Calculated properties

- YNb3O6 (yttrium niobium oxide) (Immm): DFT (r2SCAN) cell volume V (Z = 4) 492.0 Å³
- Ti-Nb-Cu compound Ti2NbCu (Fm-3m): HISS+SOC unit cell volume (Z = 4) 247.7 Å³
- Al4P2AsSb (P3m1): optPBE-vdW cell volume V 190.8 Å³, number of formula units Z 1
- NiRhAs6 (nickel rhodium arsenide) (C2/m): DFT (r2SCAN) cell volume V (Z = 4) 598.1 Å³
- CuSrSeF (P4/nmm): PET-OMAD-S (machine-learned potential) volume of the unit cell 140.4 Å³, number of formula units Z 2, volume per atom 17.55 Å³
- Zr-Fe-Co compound Zr4FeCo (I422): DFT (r2SCAN) unit cell volume (12 atoms) 222.3 Å³
- Lu3B5O12 (Pmna): DFT (r2SCAN) cell volume 723.2 Å³, number of formula units Z 4
- Se (Pbam): PET-MAD-S 1.6 (machine-learned potential) volume of the conventional unit cell (4 atoms) 105.1 Å³, volume per atom 26.27 Å³
- Cd6SeS5 (Cm): Stillinger-Weber (force field) unit cell volume 607.0 Å³, number of atoms in the cell 24, volume per atom 25.29 Å³
- CuAlS2 (copper aluminum sulfide) (P3m1): DFT (PBEsol) unit cell volume (Z = 1) 64.46 Å³, volume per atom 16.12 Å³
- Ca2Bi2O7 (calcium bismuth oxide) (P-1): DFT (r2SCAN) unit cell volume (Z = 2) 352.4 Å³, volume per atom 16.02 Å³
- ScIn2Bi2As (scandium indium bismuth arsenide) (P-6m2): r2SCAN+rVV10 conventional cell volume (6 atoms) 210.6 Å³